According to r2SCAN+rVV10, C9H14Br2O2 (space group P-1, No. 2) has a band gap pressure coefficient of -4.4 meV/GPa, a theoretical band-gap deformation potential dE_g/d ln V of 0.05 eV, a theoretical aV (lowest direct gap) of 0.10 eV and a hydrostatic bulk modulus of 11.4 GPa. At the HSE06 level, a 2D sheet of niobium(IV) sulfide (NbS2) shows a vacuum work function of 5.50 eV. At the r2SCAN with HSE06 band edges level, a Hf vacancy defect in Hf2N2S (space group P-3m1, No. 164) shows a number of unpaired electrons per defect of charge -3 of 1 and a number of unpaired electrons per defect of charge -4 of 0.00. At the r²SCAN level, CoTi4I3 (space group Amm2) (remark: the magnetic order is undecided) shows a magnetization M of 0.39 μB/atom. According to r2SCAN+rVV10 with HSE06 band edges, trigonal BaMg2Bi2(0001) covered by orthorhombic CaCl2(010) has a hole barrier from the film into the substrate of -4.69 eV and an electron barrier from the substrate into the film of 1.78 eV. At the r²SCAN level, MgAs2O4 (space group P42/mbc, No. 135) shows a Mg phonon band center of 348 1/cm, an As phonon band center of 231 1/cm and an O phonon band center of 441 1/cm. According to r2SCAN+U+rVV10 shifted to the HSE06 gap, TlMnTiCl6 (space group Cc, No. 9) has a long-wavelength refractive index of 1.85, an electronic part of the relative permittivity (εel) of 3.44, an index of refraction n for 589 nm light of 1.91, an optical birefringence (λ → ∞) of 0.015, a birefringence at a wavelength of 589 nm of 0.019 and a direct-transition absorption onset at α = 1 × 10⁴ cm⁻¹ of 2.81 eV. According to r²SCAN, MgAlIO6 (space group P-31c, No. 163) has a nearest-neighbour I–O distance of 1.88 angstrom, a nearest-neighbour Al–O distance of 1.90 angstrom and a nearest-neighbour Mg–O distance of 2.15 angstrom. At the r2SCAN+rVV10 level, BaLa2S4 (space group Pnma) shows a C44 of 37.4 GPa, a C55 of 25.8 GPa and a C66 of 32.5 GPa. According to optB86b-vdW, AsS2 (space group C2/m, No. 12) has an interlayer sliding barrier of 1.60 meV/Å² and a sliding barrier ΔE_slide (larger value if there are two inequivalent gaps) of 1.60 meV/Å². According to r2SCAN+U+rVV10, NiAl2S4 (space group P-3m1, No. 164) has a cell volume per atom of 19.5 Å^3/atom. According to HSE06, electrons trapped by the film itself in amorphous lanthanum-hafnium-oxygen (18.2 at.% La, 18.2 at.% Hf and 63.6 at.% O) (mean value for the sites sampled) (remark: this method missed its lab check; a learned potential made the glass) has a vertical level position in the gap measured from EV, charge change -1 to 0 of 3.46 eV, a vertical transition level (-1 → 0), depth below the conduction band minimum of 1.87 eV, a vertical level position in the gap measured from EV, charge change -2 to -1 of 3.69 eV and a vertical transition level (-2 → -1), depth below the conduction band minimum of 1.64 eV. According to r2SCAN+rVV10, telluronevskite (Bi3TeSe2) has a small-sphere absorption in water over the 400–700 nm range of 6.4 μm²/μm³ and a small-sphere absorption in water over the 700–1350 nm range of 2.4 μm²/μm³. According to r²SCAN, a neutral Gd vacancy defect in Gd3CuO6 (space group P-1, No. 2) (2i site at (0.39, 0.47, 0.73), Gd-rich conditions) has an unrelaxed defect formation energy of 14.23 eV and a total moment difference (final − initial) of 6 μ_B. According to r²SCAN, BaYB12 (space group Fm-3m, No. 225) has a reflectance (λ = 450 nm) of 27 %, a reflectance (λ = 550 nm) of 22 %, a reflectance (λ = 633 nm) of 15 % and a reflectance (λ = 650 nm) of 13 %. At the r²SCAN level, ScTa3Fe8 (space group R3m, No. 160) shows a theoretical bandgap of 0.00 eV. According to r²SCAN, MnRhAu2 (space group I-4m2) has a highest spin moment in any atom-centred sphere of 4.17 μ_B. At the r²SCAN level, a-Ti0.5Nb0.3Ge0.2Ox (remark: a learned potential made the glass) shows a zero-frequency dielectric constant of 20.547. At the r2SCAN+rVV10 level, CuS2F (space group C2221, No. 20) (temp. 300 K) shows a wavenumber below which modes carry 50% of the heat in a polycrystal with 100 nm grains of 78 1/cm and a wavenumber below which modes carry 90% of the heat in a polycrystal with 100 nm grains of 220 1/cm. According to r²SCAN, CuFeCr4Se4S4 (space group F-43m, No. 216) has a NV (300 K) of 2.1e+19 per cm³, an energy separation to the next valence band of the same spin of 0.00 eV and a splitting between the highest spin-up and highest spin-down valence states of 0.41 eV. According to r2SCAN+U, HfVO4(010) (space group C2/m, No. 12) (top layer HfVO4, then HfVO4) has an occupied surface-state energy relative to the VBM of 0.29 eV and an average surface stress (fxx + fyy)/2 (positive in tension) of 2.0 N/m. At the r²SCAN level, IrO3 (space group R-3c) shows an average net Bader charge per Ir atom of 2.29 e and an average net Bader charge per O atom of -0.76 e. According to r2SCAN+U, MgCrSiO5 (space group C2/c, No. 15) has a me* (DOS) of 2.2 m0, an effective density of states in the conduction band at 300 K of 8e+19 per cm³, an energy offset of the next same-spin conduction band of 1.41 eV, a hole effective mass mp* of 2.0 m0, a m*_DOS,h of 6.8 m0 and a NV (300 K) of 4.4e+20 per cm³. According to HISS+SOC, In substituting for Si (next to 3 Co and 1 Ni) in TaCoNiSi3 (space group R3m, No. 160) (1/12 substitution) has a D(E) averaged from about 0.4 eV below to about 0.4 eV above EF of 0.131 states/eV per atom.